According to PET-OMat-S (machine-learned potential), Mn3Fe2Pt [P3m1] (remark: not the ground state) has a cell volume V of 71.04 Å³ and a number of atoms in the cell of 6.

According to r²SCAN+rVV10, hexagonal KMo3Se3 [P63/m] has a cell volume V of 316.4 Å³ and a number of atoms in the cell of 14.

At the DFT (PBEsol) level, orthorhombic Zn4S2SeTe [Pmm2] shows a cell volume V of 176.3 Å³ and a number of formula units Z of 1.

At the vdW-DF-cx level, rhombohedral Hf2Te3 [R-3] shows a cell volume V (hexagonal axes, Z = 6) of 806.4 Å³.

At the DFT (r2SCAN) level, monoclinic Ta3Ti2C5 [C2/m] shows a cell volume V of 215.6 Å³ and a number of atoms in the cell of 20.

According to DFT (r2SCAN), monoclinic Li2BiSbSe4 [P2/m] has a cell volume V of 190.1 Å³, a number of atoms in the cell of 8 and a volume per atom of 23.77 Å³.

At the DFT (r2SCAN) level, triclinic TaCuGe24Si32P6 [P1] shows a cell volume V (64 atoms) of 1340 Å³ and a volume per atom of 20.94 Å³.

According to DFT (PBE), tetragonal Sc2Pt2In [P4/mbm] has a cell volume V (10 atoms) of 194.0 Å³.